First-principles data

Compound & Symmetry & Theory & Result \\
\hline
Co9P & C2/m & r²SCAN & volume of the conventional unit cell 430.8 Å³; number of formula units Z 4; volume per atom 10.77 Å³ \\
SrGa4 & I4/mmm & PBEsol & unit cell volume 205.8 Å³; number of atoms in the cell 10; volume per atom 20.58 Å³ \\